{"compound": "monoclinic TaZrC", "space_group": "C2/m, No. 12", "method": "r²SCAN", "remark": "elastically unstable", "density [g/cc]": 10.2}
{"compound": "Si0.92Al0.08O0.135N1.217 glass", "method": "r²SCAN+rVV10", "remark": "a learned potential made the glass", "density [g/cc]": 3.016, "E-modulus [GPa]": 243.139, "average number of nearest neighbors per cation": 4.051, "mean bond length ⟨d⟩ [angstrom]": 1.745, "per-atom formation energy [eV atom⁻¹]": -1.249}
{"compound": "monoclinic AlMn2CuO6", "space_group": "C2/c, No. 15", "method": "r²SCAN+U", "density [g/cc]": 4.57, "energy relative to competing phases [meV/atom]": 60}
{"compound": "Lu2Be2GeO7", "space_group": "P-421m", "method": "r²SCAN", "density [g/cc]": 7.26, "energy relative to competing phases [meV/atom]": 13, "E_coh per atom [eV atom⁻¹]": 6.42}
{"compound": "monoclinic CaBa3Ge2", "space_group": "P21/m, No. 11", "method": "r²SCAN+rVV10", "density [g/cc]": 4.68, "energy relative to competing phases [meV/atom]": 1, "E_coh per atom [eV atom⁻¹]": 3.53}
{"compound": "Co2GaO6", "space_group": "P42/mnm", "method": "r²SCAN", "density [g/cc]": 5.77, "energy relative to competing phases [meV/atom]": 127, "E_coh per atom [eV atom⁻¹]": 4.46, "density of states at the Fermi energy [per eV per atom]": 0.30}
{"compound": "BaSrZr2O6", "space_group": "Cmmm", "method": "r²SCAN", "density [g/cc]": 5.78, "energy relative to competing phases [meV/atom]": 22, "E_coh per atom [eV atom⁻¹]": 6.80}
{"compound": "tetragonal In2RhZn", "space_group": "P4/mmm, No. 123", "method": "r²SCAN", "density [g/cc]": 9.450, "average nearest-neighbor distance ⟨d_NN⟩ [angstrom]": 2.833, "lattice parameter a [angstrom]": 4.703, "unit cell dimension c [angstrom]": 3.161, "average distance from the Zn site to its 8 nearest neighbors [angstrom]": 2.833}